HSE06 + spin-orbit coupling run on Nb2Se9 [P-1], electrons in the conduction band finished: Seebeck coefficient at 300 K (doping 1e+18 per cm³) = -611 μV/K, Seebeck coefficient at 300 K (doping 1e+19 per cm³) = -414 μV/K, Seebeck coefficient at 300 K (doping 1e+20 per cm³) = -223 μV/K, Seebeck coefficient at 300 K (doping 1e+21 per cm³) = -72 μV/K